Simulation summary

When VNa2I3F (Immm) is calculated with DFT-PBEsol, the unit cell volume (14 atoms) is 384.0 Å³.
When Ti2Ge2SeS (P4mm) is calculated with DFT (LDA), the conventional cell volume is 93.31 Å³ and the number of formula units Z is 1.